First-principles data

Calculations on monoclinic O5 Pt1 Y2 [P2₁/c, #14] with r2SCAN yield a magnetization M of 0.00 μ_B/atom. With r²SCAN+rVV10 with HSE06 band edges, we obtain for Fm-3m Na2O(110) on P-43m Cu3NbSe4(110) a VBO (Na₂O − Cu₃NbSe₄) of -0.616 eV and a CBO (Na₂O − Cu₃NbSe₄) of 0.827 eV. With r²SCAN with HSE06 band edges, we obtain for Si on As's site in NbO(AsO4) [P4/n] a no. of unpaired e⁻ (charge +1) of 0.00, a no. of unpaired e⁻ (charge 0) of 1 and a no. of unpaired e⁻ (charge -1) of 0.00. With r2SCAN, we obtain for IrSeBr [P3m1] a r2SCAN-calculated gap in the absence of spin-orbit effects of 1.41 eV. Calculations on C_Si at the HfSi₂(010)/Si(001) interface (1.69×10¹⁴ per cm²) with r2SCAN (remark: another sort of site lies lower; a lone dopant may differ; an idealized interface; this method failed its lab check) yield an electron Schottky barrier height of 0.27 eV and a hole barrier height of 0.51 eV. With r²SCAN+rVV10, we obtain for C10H7ClN4 [P-1] a minimum carbon–hydrogen bond distance d_min of 1.08 Å, a minimum carbon–nitrogen bond distance d_min of 1.30 Å, a dNN(N–N) of 1.36 Å, a dNN(C–C) of 1.38 Å and a minimum carbon–chlorine bond distance d_min of 1.82 Å. Calculations on Rb3AuTe [P21/m] with r²SCAN+rVV10 yield an average Bader charge of Rb of 0.75 e, an average Bader charge of Au of -0.77 e and an average Bader charge of Te of -1.48 e. With r2SCAN, we obtain for SrCaAgZn [Amm2] a magnitude of CQ(Ca) of 0.970 MHz, a highest Ca NQR frequency of 0.195 MHz, a silver electric field gradient (Vzz) of 8.28 ×10²¹ V/m², an electric field gradient asymmetry η at the silver nucleus of 0.24, a zinc electric field gradient (Vzz) of -2.89 ×10²¹ V/m² and an electric field gradient asymmetry η at the zinc nucleus of 0.67. Calculations on C6H10N2O4 [Ibam] with r²SCAN+rVV10 yield an average Bader charge of C of 0.53 e, an average Bader charge of H of 0.42 e, an average Bader charge of O of -1.24 e and an average Bader charge of N of -1.20 e. Calculations on Fm-3m PbSe(110) on Fd-3m C(110) with r²SCAN+rVV10 yield a minimum interfacial distance of 2.05 Å. Calculations on the (111) surface of Ca3N2 [Ia-3] (ending in 3 Ca over 3 Ca and 3 Ca) with r2SCAN yield an offset of the empty surface band minimum below the bulk CBM of 0.86 eV and a mean tensile surface stress (τ11 + τ22)/2 of 1.3 N/m. With r2SCAN, we obtain for monoclinic Al2 Ge1 O6 Sr1 [C2/c, #15] (at 600 K) a 100 × F_cubic/F_harmonic at classical thermal displacements of 21, a percent of heat-carrying phonon scattering due to four-phonon processes of 23 and a percentage contribution of tunneling to thermal conductivity of 40. With r2SCAN, we obtain for monoclinic As2 O8 Si1 Sr1 [C2/m, #12] an elastic modulus c46 of -16.5 GPa. With r2SCAN, we obtain for Y3Mg7Ir4 [C2/m] a PDOS(EF) of yttrium 4d orbitals per eV per atom of Y of 0.61 and a PDOS(EF) of iridium 5d orbitals per eV per atom of Ir of 0.30. With r²SCAN+rVV10, we obtain for tetragonal Cl3 Cs1 Sr1 [P4/mbm, #127] a m* of holes parallel to the (001) plane of 5.2 m_0 and a c-axis hole effective mass of 2.7 m_0. Calculations on tetragonal As1 Se1 Si2 Ti2 [P4mm, #99] with r2SCAN yield a heat of formation of -0.78 eV atom⁻¹.